DFT results

compound & space group & theory & result \\
\hline
triclinic Ti$_{16}$Ge$_8$O$_{47}$Se & P1, #1 & HSEsol & volume of the unit cell (72 atoms) 1380 Å³ \\
orthorhombic tin bismuth niobium oxide (Sn$_2$BiNbO$_6$) & Amm2, #38 & AM05 & unit cell volume 340.4 Å³; number of atoms in the cell 20 \\